DFT results

Q: What does r2SCAN give for Zr6Nb2O17 [C2]?
A: The electron mass parallel to the c-axis is 4.2 m_0 and the conduction-band effective mass along b is 17 m_0.

Task: estimate the r2SCAN result for Ti6CO2 [Pnnm].
Answer: Re εr at 633 nm wavelength 4.3 and absorptive part ε2 of the complex permittivity for 633 nm light 18

Q: What does MS0 give for TiIrZnAl [F-43m]?
A: The ΔHf is -0.7 eV per atom.

Task: estimate the r2SCAN+rVV10 result for SrAu2As4 [Fddd].
Answer: Re εr at 633 nm wavelength 19 and absorptive part ε2 of the complex permittivity for 633 nm light 9.7

Q: What does r2SCAN give for Ti3BiN [Cmcm]?
A: The electronic DOS at the Fermi energy is 0.72 per eV per atom.

Task: estimate the r2SCAN result for LuCuGa2 [Cmcm].
Answer: 5d-projected local density of states at the Fermi level per eV per lutetium atom 0.62, 4f-projected local density of states at the Fermi level per eV per lutetium atom 0.002, 3d-projected local density of states at the Fermi level per eV per copper atom 0.13, 4s-projected local density of states at the Fermi level per eV per gallium atom 0.055 and 4p-projected local density of states at the Fermi level per eV per gallium atom 0.23

Task: estimate the r2SCAN+rVV10 result for Pm-3m Cu3Au(110) on R-3c LaAlO3(11-20).
Answer: minimum interfacial distance 1.86 Å and dipole-induced potential shift at the interface 0.49 eV

Task: estimate the WC result for LuAgO2 [P6_3/mmc].
Answer: calculated bandgap 2.2 eV